First-principles data

At the PET-OMAD, anharmonic (SCPH), at 300 K, on a structure that the potential relaxed and DFT didn't level, Cd3Mg5Cu2Cl18 in P321 (temperature: 300) shows a MLIP-based SCPH volume V at T = 300 K of 22.61 Å3/atom.